Q: What does r²SCAN give for CuPO3 (#12)?
A: The density of states effective mass for electrons is 0.80 m_e, the conduction band effective density of states Nc at 300 K is 1.8e+19 per cm³, the energy of the next conduction band above the lowest one is 2.78 eV, the mh is 7.8 m_e, the valence band DOS mass is 16 m_e and the NV (300 K) is 1.7e+21 per cm³.